Computed values

- CoAl(110) on BP(110) (zinc blende structure): r2SCAN+rVV10 (remark: this method failed its lab check) ideal work of separation (W_sep) 2.75 J m-2, work of adhesion Wad (at most 2γ_metal) 2.75 J m-2, contact angle (CA) 88 degrees
- Fm-3m LiF(100) deposited on P-3m1 MgBe2N2(10-11): r2SCAN+rVV10 separation work 0.995 J m-2, shortest distance across the interface 1.76 angstrom, dipole potential step across the interface -1.22 eV
- P-6m2 WC(10-10) deposited on Pnma NiSi(111): r2SCAN+rVV10 separation work 3.72 J m-2, shortest distance across the interface 1.85 angstrom, work function of the film minus that of the substrate 0.914 eV
- P4mm BaTiO3(100) deposited on F-43m GaAs(100), coincidence cell 2: r2SCAN+rVV10 separation work 1.31 J m-2, shortest distance across the interface 1.87 angstrom, dipole potential step across the interface -0.124 eV